Simulation summary

compound & symmetry & theory & result \\
\hline
Zr$_{4}$Al$_{3}$ & P6/mmm & PBEsol & unit cell volume 134.6 Å³; number of atoms in the cell 7; volume per atom 19.22 Å³ \\
In$_{3}$SiCP$_{2}$N & Pm & PBEsol & unit cell volume 145.0 Å³; number of formula units Z 1 \\
Ba$_{2}$Sr$_{3}$Sb$_{3}$ & P6$_{3}$/mcm & r2SCAN+rVV10 & unit cell volume 626.1 Å³; number of atoms in the cell 16; volume per atom 39.13 Å³ \\
AgBiO$_{2}$ & R$\bar{3}$m & PBEsol & unit cell volume (hexagonal axes) 217.6 Å³; number of formula units Z 3 \\
NaH2S(SeH) & Pmc21 & rev-vdW-DF2 & unit cell volume (Z = 2) 216.4 Å³; volume per atom 18.03 Å³ \\
TaW$_{3}$ & Fm$\bar{3}$m & PBEsol & unit cell volume 257.0 Å³; number of formula units Z 4; volume per atom 16.06 Å³ \\
B2 TiNi & Pm-3m & MS0 & unit cell volume 26.50 Å³; number of atoms in the cell 2 \\
BiSbS & Cm & r2SCAN+rVV10 & unit cell volume (Z = 48) 4087 Å³ \\
LiAlH$_{4}$ & I4$_{1}$/a & LAK & unit cell volume (Z = 4) 224.9 Å³ \\
K$_{2}$Mn$_{2}$FeS$_{4}$ & Ccce & PBE & unit cell volume (36 atoms) 794.2 Å³ \\
GeS & Cmcm & r2SCAN+rVV10 & unit cell volume 160.4 Å³; number of atoms in the cell 8 \\
CuGaF$_{4}$ & R$\bar{3}$m & PBEsol & unit cell volume (hexagonal axes) 195.0 Å³; number of atoms in the cell 18 \\
Pb$_{2}$Hg$_{2}$Zn$_{3}$Te$_{7}$ & R3m & r2SCAN+rVV10 & unit cell volume (hexagonal axes) 1452 Å³; number of formula units Z 3; volume per atom 34.58 Å³ \\
Sc$_{2}$AgGeN$_{4}$ & P$\bar{6}$m2 & PET-MAD-S 1.6 (machine-learned potential) & unit cell volume 103.3 Å³; number of atoms in the cell 8 \\
Sc7N9 & P4/mmm & r2SCAN & unit cell volume (16 atoms) 194.6 Å³; volume per atom 12.16 Å³ \\
KCu3S2 & P-3m1 & r2SCAN & unit cell volume 139.7 Å³; number of atoms in the cell 6 \\